Calculated properties

| Formula | Space group | Method | States at the Fermi level [per eV per atom] |
|---|---|---|---|
| FeCo2Zn | P4/mmm | r²SCAN | 0.44 |
| BaAg2Al2 | I4/mmm | r²SCAN | 0.53 |
| Ti4CN | P21/c | r²SCAN | 0.53 |
| Hf2Ni3Al5 | Cmc21 | r²SCAN | 0.37 |
| Pd2Be | I4/mmm | r²SCAN | 0.30 |
| La2SnN | Cccm | r2SCAN+rVV10 | 0.38 |
| La2Pt2Ge | Immm | r²SCAN | 0.29 |
| Ti6Ga2N | P4/mmm | r²SCAN | 0.80 |
| Sr6In2N | Fm-3m | r²SCAN | 0.56 |
| Fe4Co | R-3m | r²SCAN | 0.37 |
| Ca2CuN | Cmcm | r²SCAN | 0.12 |
| Ba2LaIn2Sb4 | C2/m | r2SCAN+rVV10 | 0.38 |